Task: estimate the G0W0@r2SCAN (with r2SCAN's spin-orbit coupling added) result for Mo2Fr2O7 (#2).
Answer: calculated least direct gap by G0W0 with spin-orbit coupling 7.06 eV and calculated excess of the least direct gap over the band gap by G0W0 with spin-orbit coupling 0.01 eV

Task: estimate the r²SCAN result for InPd (#221).
Answer: resistivity at 300 K of a square wire 8 nm wide in r2SCAN, with any correction for spin-orbit coupling 22.8 μΩ cm, Drude lifetime of the electrons at 300 K 7.38 fs, phonon-limited resistivity at 77 K by Ziman's formula in r2SCAN, with any correction for spin-orbit coupling 2.30 μΩ cm, plasma energy in r2SCAN 8.01 eV, rise of the phonon-limited resistivity with temperature at 300 K in r2SCAN, with any correction for spin-orbit coupling 0.341 % per K and ratio of the highest to the lowest resistivity by direction in r2SCAN, with any correction for spin-orbit coupling 1.00